At the r2SCAN meta-GGA level, Np₂O₂S in P3̄m1, no. 164 shows an electron density of states mass of 4.6 m_e, an effective density of conduction states at 300 K of 2.5e+20 per cm³, a distance to the next conduction band of its spin of 0.03 eV, a hole mass of 8.1 m_e, a hole density of states mass of 11 m_e and an effective density of valence states at 300 K of 8.9e+20 per cm³.
At the HSE06 + spin-orbit coupling level, hole transport in Tl₃SbS₃ in R3m, no. 160 shows a Seebeck coefficient at 300 K (doping 1e+18 per cm³) of 508 μV/K, a Seebeck coefficient at 300 K (doping 1e+19 per cm³) of 313 μV/K, a Seebeck coefficient at 300 K (doping 1e+20 per cm³) of 142 μV/K and a Seebeck coefficient at 300 K (doping 1e+21 per cm³) of 69 μV/K.